Calculations on δ′-dititanium nitride with AM05 yield a cell volume of 147.8 Å³ and a number of atoms in the cell of 12. With r2SCAN meta-GGA, we obtain for Pb₅ZrTi₄O₁₅ (PZT 20/80) in No. 35 a cell volume of 669.5 Å³ and a number of atoms in the cell of 50. With PBE+D3(BJ), we obtain for Te₂S in No. 5 a cell volume (6 atoms) of 165.5 Å³ and a volume per atom of 27.58 Å³. With MACE-MPA-0 (machine-learned potential), we obtain for Y2Hf2O7 in C2/m a cell volume of 364.4 Å³, a number of formula units Z of 2 and a volume per atom of 16.56 Å³. Calculations on Zr₂SnSiO₈ in No. 119 with SevenNet-0 (machine-learned potential) yield a cell volume of 300.6 Å³, a number of formula units Z of 2 and a volume per atom of 12.53 Å³. With GGA-PBE, we obtain for Rh (rhodium) a cell volume (4 atoms) of 56.58 Å³. With SevenNet-0 (machine-learned potential), we obtain for Sr₄Ga₂Al intermetallic in No. 166 a cell volume (hexagonal axes, 21 atoms) of 725.7 Å³ and a volume per atom of 34.55 Å³. With GGA-PBEsol, we obtain for thallium cobalt tin telluride (Tl₂CoSnTe₄) in No. 121 a cell volume of 471.3 Å³, a number of formula units Z of 2 and a volume per atom of 29.46 Å³. With GGA-PBEsol, we obtain for ScZnSn in Pnma a cell volume (12 atoms) of 235.0 Å³. With MACE-MPA-0 (machine-learned potential), we obtain for NiNbO4 in I41md a cell volume (Z = 4) of 268.2 Å³. With SevenNet-l3i5 (machine-learned potential), we obtain for BaAl₄ intermetallic in No. 139 a cell volume (Z = 2) of 237.8 Å³ and a volume per atom of 23.78 Å³. With r2SCAN+rVV10, we obtain for BN (boron nitride) in No. 187 a cell volume of 35.24 Å³ and a number of formula units Z of 2.